First-principles data

1. Zr2CS2 [P-3m1]: DFT (r2SCAN) unit cell volume (Z = 1) 95.80 Å³, volume per atom 19.16 Å³
2. intermetallic La2Mn3Al9 [Cmcm]: DFT (PBE) volume of the unit cell (56 atoms) 1013 Å³
3. CsCuCoS2 (cesium copper cobalt sulfide) [I-4m2]: r2SCAN+rVV10 unit cell volume (Z = 2) 214.5 Å³
4. Y5Ir4Sn [P4/mmm]: DFT (r2SCAN) conventional cell volume 213.2 Å³, number of atoms in the cell 10, volume per atom 21.32 Å³
5. intermetallic Ni2CuAl [P4/mmm]: r2SCAN+rVV10 cell volume V 44.42 Å³, number of formula units Z 1
6. Cs2ZrF6 (cesium zirconium fluoride) [P-3m1]: DFT (r2SCAN) unit-cell volume 175.7 Å³, number of atoms in the cell 9, volume per atom 19.52 Å³
7. Y2MnPdO6 [P21/c]: r2SCAN+U unit cell volume (Z = 2) 230.8 Å³, volume per atom 11.54 Å³
8. Ti8CN7 [Fm-3m]: DFT (r2SCAN) cell volume 611.2 Å³, number of atoms in the cell 64, volume per atom 9.550 Å³